- Hg3SeTe2 in C2: DFT-PBEsol unit-cell volume 342.0 Å³, number of formula units Z 2, volume per atom 28.50 Å³
- BiSI in P3m1: r2SCAN+D3(BJ) cell volume V 98.38 Å³, number of formula units Z 1
- AlAgSiS4 in I-4: DFT-PBEsol volume of the unit cell 299.1 Å³, number of atoms in the cell 14, volume per atom 21.36 Å³
- PdW4Ta5 in P4/mmm: EAM (force field) volume of the conventional unit cell 169.6 Å³, number of atoms in the cell 10, volume per atom 16.96 Å³
- Hf2ZrAuN in P4/mmm: DFT-r2SCAN volume of the conventional unit cell (5 atoms) 85.55 Å³, volume per atom 17.11 Å³
- Hg2MgS3 in Cm: DFT-r2SCAN unit cell volume 297.8 Å³, number of formula units Z 2
- BaAs2 in P6/mmm: PBE+D3 conventional cell volume 84.87 Å³, number of atoms in the cell 3
- BiOF (bismuth oxide fluoride) in Pnma: DFT-r2SCAN cell volume V 174.8 Å³, number of atoms in the cell 12, volume per atom 14.57 Å³
- zinc-blende gallium(III) nitride: rVV10 volume of the conventional unit cell 96.11 Å³, number of atoms in the cell 8
- ordered In0.6Ga0.4P0.4Sb0.6 in R3m: DFT-r2SCAN cell volume (hexagonal axes, 30 atoms) 867.8 Å³
- LaAlO3 in C2/c: SevenNet-l3i5 (machine-learned potential) cell volume V 589.8 Å³, number of formula units Z 8, volume per atom 14.74 Å³
- ordered Hf0.5Zr0.5W2 in F-43m: DFT-PBEsol unit cell volume 432.6 Å³, number of atoms in the cell 24, volume per atom 18.03 Å³